First-principles data

[r2SCAN] Sc2Ni3Al [P63/mmc]: states at the Fermi level per eV per atom of its element (Sc 3d) = 0.66, states at the Fermi level per eV per atom of its element (Ni 3d) = 0.45, states at the Fermi level per eV per atom of its element (Al 3p) = 0.66
[r2SCAN] CaIn8Rh4 [I4/mmm, #139]: states at the Fermi level per eV per atom of its element (Ca 3d) = 0.36, states at the Fermi level per eV per atom of its element (Rh 4d) = 0.62, states at the Fermi level per eV per atom of its element (In 5s) = 0.051, states at the Fermi level per eV per atom of its element (In 5p) = 0.34
[r2SCAN] GeNi2Y5 [I4/mcm, #140]: states at the Fermi level per eV per atom of its element (Y 4d) = 0.97, states at the Fermi level per eV per atom of its element (Ni 3d) = 0.34, states at the Fermi level per eV per atom of its element (Ge 4s) = 0.020, states at the Fermi level per eV per atom of its element (Ge 4p) = 0.25
[r2SCAN] GaIr4La2P3 [P-4m2, #115]: states at the Fermi level per eV per atom of its element (La 5d) = 0.76, states at the Fermi level per eV per atom of its element (La 4f) = 0.11, states at the Fermi level per eV per atom of its element (Ir 5d) = 0.44, states at the Fermi level per eV per atom of its element (Ga 4s) = 0.092, states at the Fermi level per eV per atom of its element (Ga 4p) = 0.54, states at the Fermi level per eV per atom of its element (P 3p) = 0.26
[r2SCAN] Ba3O9Sb2Y [P-3m1, #164]: states at the Fermi level per eV per atom of its element (Ba 5d) = 0.002, states at the Fermi level per eV per atom of its element (Y 4d) = 0.071, states at the Fermi level per eV per atom of its element (Sb 5s) = 0.25, states at the Fermi level per eV per atom of its element (Sb 5p) = 0.062, states at the Fermi level per eV per atom of its element (O 2p) = 0.059
[r2SCAN] Ir3Mg2Zn [P6_3/mmc, #194]: states at the Fermi level per eV per atom of its element (Ir 5d) = 1.03, states at the Fermi level per eV per atom of its element (Zn 3d) = 0.033
[r2SCAN] Ga5MgRu6 [Immm, #71]: states at the Fermi level per eV per atom of its element (Ru 4d) = 1.38, states at the Fermi level per eV per atom of its element (Ga 4s) = 0.014, states at the Fermi level per eV per atom of its element (Ga 4p) = 0.15
[r2SCAN+rVV10] TaSe3 [P21/m]: states at the Fermi level per eV per atom of its element (Ta 5d) = 0.15, states at the Fermi level per eV per atom of its element (Se 4p) = 0.14
[r2SCAN] Ga3La2Rh2 [C2/m, #12]: states at the Fermi level per eV per atom of its element (La 5d) = 0.74, states at the Fermi level per eV per atom of its element (La 4f) = 0.090, states at the Fermi level per eV per atom of its element (Rh 4d) = 0.46, states at the Fermi level per eV per atom of its element (Ga 4s) = 0.048, states at the Fermi level per eV per atom of its element (Ga 4p) = 0.40
[r2SCAN] Cu5P [Cmmm, #65]: states at the Fermi level per eV per atom of its element (Cu 3d) = 0.12, states at the Fermi level per eV per atom of its element (P 3p) = 0.55
[r2SCAN] Ag3Al2Ca [Cmmm, #65]: states at the Fermi level per eV per atom of its element (Ca 3d) = 0.42, states at the Fermi level per eV per atom of its element (Ag 4d) = 0.047, states at the Fermi level per eV per atom of its element (Al 3p) = 0.39
[r2SCAN] HfPt5Zn4 [P4/mmm, #123]: states at the Fermi level per eV per atom of its element (Hf 5d) = 0.71, states at the Fermi level per eV per atom of its element (Pt 5d) = 0.31, states at the Fermi level per eV per atom of its element (Zn 3d) = 0.008
[r2SCAN] Heusler Cu2InLu [Fm-3m, #225]: states at the Fermi level per eV per atom of its element (Lu 5d) = 0.67, states at the Fermi level per eV per atom of its element (Lu 4f) = 0.002, states at the Fermi level per eV per atom of its element (Cu 3d) = 0.082, states at the Fermi level per eV per atom of its element (In 5s) = 0.017, states at the Fermi level per eV per atom of its element (In 5p) = 0.28
[r2SCAN] AlLaMg [P6_3/mmc, #194]: states at the Fermi level per eV per atom of its element (La 5d) = 0.42, states at the Fermi level per eV per atom of its element (La 4f) = 0.043, states at the Fermi level per eV per atom of its element (Al 3p) = 0.26
[r2SCAN] tetragonal BaNi2As2 [I4/mmm]: states at the Fermi level per eV per atom of its element (Ba 5d) = 0.53, states at the Fermi level per eV per atom of its element (Ni 3d) = 0.81, states at the Fermi level per eV per atom of its element (As 4s) = 0.029, states at the Fermi level per eV per atom of its element (As 4p) = 0.54
[r2SCAN] CaLa4N4 [I4/m]: states at the Fermi level per eV per atom of its element (Ca 3d) = 0.23, states at the Fermi level per eV per atom of its element (La 5d) = 0.42, states at the Fermi level per eV per atom of its element (La 4f) = 0.036, states at the Fermi level per eV per atom of its element (N 2p) = 0.035
[r2SCAN] Ni3Sn4 [R-3m, #166]: states at the Fermi level per eV per atom of its element (Ni 3d) = 0.37, states at the Fermi level per eV per atom of its element (Sn 5s) = 0.046, states at the Fermi level per eV per atom of its element (Sn 5p) = 0.26
[r2SCAN] Al2PtV [P4/mmm, #123]: states at the Fermi level per eV per atom of its element (V 3d) = 0.90, states at the Fermi level per eV per atom of its element (Pt 5d) = 0.12, states at the Fermi level per eV per atom of its element (Al 3p) = 0.16
[r2SCAN] Fe3Ni2 [R-3m]: states at the Fermi level per eV per atom of its element (Fe 3d) = 0.89, states at the Fermi level per eV per atom of its element (Ni 3d) = 0.86
[r2SCAN] In5Rh6Ta [Cmmm, #65]: states at the Fermi level per eV per atom of its element (Ta 5d) = 0.46, states at the Fermi level per eV per atom of its element (Rh 4d) = 0.39, states at the Fermi level per eV per atom of its element (In 5s) = 0.023, states at the Fermi level per eV per atom of its element (In 5p) = 0.19
[r2SCAN] ordered Hf1.5Zr0.5Ru [P4/mmm, #123]: states at the Fermi level per eV per atom of its element (Hf 5d) = 0.52, states at the Fermi level per eV per atom of its element (Zr 4d) = 0.85, states at the Fermi level per eV per atom of its element (Ru 4d) = 0.22
[r2SCAN] Ca5Ag4Au [P4/mmm]: states at the Fermi level per eV per atom of its element (Ca 3d) = 0.83, states at the Fermi level per eV per atom of its element (Ag 4d) = 0.030, states at the Fermi level per eV per atom of its element (Au 5d) = 0.048
[r2SCAN+U] FeO6Ru2 [P4_2/mnm, #136]: states at the Fermi level per eV per atom of its element (Fe 3d) = 0.087, states at the Fermi level per eV per atom of its element (Ru 4d) = 0.54, states at the Fermi level per eV per atom of its element (O 2p) = 0.095
[r2SCAN] GeRhSc [P4/nmm, #129]: states at the Fermi level per eV per atom of its element (Sc 3d) = 0.62, states at the Fermi level per eV per atom of its element (Rh 4d) = 0.25, states at the Fermi level per eV per atom of its element (Ge 4s) = 0.010, states at the Fermi level per eV per atom of its element (Ge 4p) = 0.30
[r2SCAN] AuC2Hf3 [P6_3/mmc, #194]: states at the Fermi level per eV per atom of its element (Hf 5d) = 0.76, states at the Fermi level per eV per atom of its element (Au 5d) = 0.14, states at the Fermi level per eV per atom of its element (C 2p) = 0.16
[r2SCAN] As4Ir3Sr2 [Fmmm, #69]: states at the Fermi level per eV per atom of its element (Sr 4d) = 0.28, states at the Fermi level per eV per atom of its element (Ir 5d) = 0.77, states at the Fermi level per eV per atom of its element (As 4s) = 0.028, states at the Fermi level per eV per atom of its element (As 4p) = 0.50
[r2SCAN] AgGe2Mg2 [P4/mbm, #127]: states at the Fermi level per eV per atom of its element (Ag 4d) = 0.074, states at the Fermi level per eV per atom of its element (Ge 4s) = 0.037, states at the Fermi level per eV per atom of its element (Ge 4p) = 0.35
[r2SCAN] Nb4Ta5W [P4/mmm, #123]: states at the Fermi level per eV per atom of its element (Ta 5d) = 1.02, states at the Fermi level per eV per atom of its element (Nb 4d) = 1.16, states at the Fermi level per eV per atom of its element (W 5d) = 0.93
[r2SCAN] CLa4Pd [C2/c, #15]: states at the Fermi level per eV per atom of its element (La 5d) = 0.95, states at the Fermi level per eV per atom of its element (La 4f) = 0.090, states at the Fermi level per eV per atom of its element (Pd 4d) = 0.12, states at the Fermi level per eV per atom of its element (C 2p) = 0.20
[r2SCAN] Ni2SiY5 [I4/mcm, #140]: states at the Fermi level per eV per atom of its element (Y 4d) = 0.95, states at the Fermi level per eV per atom of its element (Ni 3d) = 0.34, states at the Fermi level per eV per atom of its element (Si 3p) = 0.24
[r2SCAN] Cu4Au4Zn [I4/mmm]: states at the Fermi level per eV per atom of its element (Cu 3d) = 0.10, states at the Fermi level per eV per atom of its element (Au 5d) = 0.084, states at the Fermi level per eV per atom of its element (Zn 3d) = 0.006
[r2SCAN] Ag2SnSr2 [C2/c, #15]: states at the Fermi level per eV per atom of its element (Sr 4d) = 0.20, states at the Fermi level per eV per atom of its element (Ag 4d) = 0.014, states at the Fermi level per eV per atom of its element (Sn 5s) = 0.013, states at the Fermi level per eV per atom of its element (Sn 5p) = 0.12